Calculated properties

Formula & Space group & Functional & Result \\
\hline
lanthanum diarsenide (LaAs₂) & No. 64 & r2SCAN+rVV10 & states at the Fermi level per eV per atom of its element (La 5d) 0.17; states at the Fermi level per eV per atom of its element (La 4f) 0.057; states at the Fermi level per eV per atom of its element (As 4s) 0.015; states at the Fermi level per eV per atom of its element (As 4p) 0.40 \\
La₂Co₃ & No. 43 & DFT-r2SCAN & states at the Fermi level per eV per atom of its element (La 5d) 0.48; states at the Fermi level per eV per atom of its element (La 4f) 0.035; states at the Fermi level per eV per atom of its element (Co 3d) 0.28 \\
SmCuSn & No. 186 & DFT-r2SCAN & states at the Fermi level per eV per atom of its element (Sm 5d) 0.24; states at the Fermi level per eV per atom of its element (Cu 3d) 0.038; states at the Fermi level per eV per atom of its element (Sn 5s) 0.002; states at the Fermi level per eV per atom of its element (Sn 5p) 0.074 \\
Hf4GaAlC2 & P-6m2 & DFT-r2SCAN & states at the Fermi level per eV per atom of its element (Hf 5d) 0.42; states at the Fermi level per eV per atom of its element (Ga 4s) 0.024; states at the Fermi level per eV per atom of its element (Ga 4p) 0.14; states at the Fermi level per eV per atom of its element (Al 3p) 0.13; states at the Fermi level per eV per atom of its element (C 2p) 0.035 \\
La₂Pd₃AgGa₄ & No. 115 & DFT-r2SCAN & states at the Fermi level per eV per atom of its element (La 5d) 0.99; states at the Fermi level per eV per atom of its element (La 4f) 0.094; states at the Fermi level per eV per atom of its element (Pd 4d) 0.24; states at the Fermi level per eV per atom of its element (Ag 4d) 0.090; states at the Fermi level per eV per atom of its element (Ga 4s) 0.048; states at the Fermi level per eV per atom of its element (Ga 4p) 0.69 \\
SrAg₃Mn₄O₁₂ & No. 204 & r2SCAN+U & states at the Fermi level per eV per atom of its element (Ag 4d) 0.25; states at the Fermi level per eV per atom of its element (Sr 4d) 0.018; states at the Fermi level per eV per atom of its element (Mn 3d) 0.29; states at the Fermi level per eV per atom of its element (O 2p) 0.14 \\
YPd₅Ga₂ & No. 139 & DFT-r2SCAN & states at the Fermi level per eV per atom of its element (Y 4d) 0.24; states at the Fermi level per eV per atom of its element (Pd 4d) 0.15; states at the Fermi level per eV per atom of its element (Ga 4s) 0.033; states at the Fermi level per eV per atom of its element (Ga 4p) 0.26 \\
Mo₂Rh₂Pt & No. 15 & DFT-r2SCAN & states at the Fermi level per eV per atom of its element (Mo 4d) 0.93; states at the Fermi level per eV per atom of its element (Rh 4d) 0.65; states at the Fermi level per eV per atom of its element (Pt 5d) 0.45 \\